Compound; Space group; Method; Result
monoclinic SnIrS; P21/c, no. 14; DFT-r2SCAN; "electron DOS effective mass 2.5 m_0; conduction-band effective DOS at 300 K 9.8e+19 cm⁻³; energy of the next conduction band above the lowest one 0.00 eV; hole mass 0.40 m_0; valence-band density-of-states effective mass 0.48 m_0; N_v at 300 K 8.3e+18 cm⁻³"
rhombohedral AgSn(SO4)2; R-3, no. 148; DFT-r2SCAN; "electron DOS effective mass 1.2 m_0; conduction-band effective DOS at 300 K 3.3e+19 cm⁻³; splitting between the lowest CB and the next like-spin CB 2.24 eV; hole mass 10 m_0; valence-band density-of-states effective mass 21 m_0; N_v at 300 K 2.4e+21 cm⁻³"
CdBeTe2; P-4m2; r²SCAN+rVV10; "electron DOS effective mass 0.34 m_0; conduction-band effective DOS at 300 K 4.9e+18 cm⁻³; energy of the next conduction band above the lowest one 0.38 eV; hole mass 0.44 m_0; valence-band density-of-states effective mass 1.0 m_0; N_v at 300 K 2.5e+19 cm⁻³"
orthorhombic TlCuHfS3; Cmcm, no. 63; DFT-r2SCAN; "electron DOS effective mass 1.2 m_0; conduction-band effective DOS at 300 K 3.3e+19 cm⁻³; energy of the next conduction band above the lowest one 0.02 eV; hole mass 0.76 m_0; valence-band density-of-states effective mass 1.9 m_0; N_v at 300 K 6.7e+19 cm⁻³"
SrGaOsO6; P312; DFT-r2SCAN; "electron DOS effective mass 4.8 m_0; conduction-band effective DOS at 300 K 2.6e+20 cm⁻³; splitting between the lowest CB and the next like-spin CB 0.14 eV; hole mass 2.3 m_0; valence-band density-of-states effective mass 2.1 m_0; N_v at 300 K 7.5e+19 cm⁻³"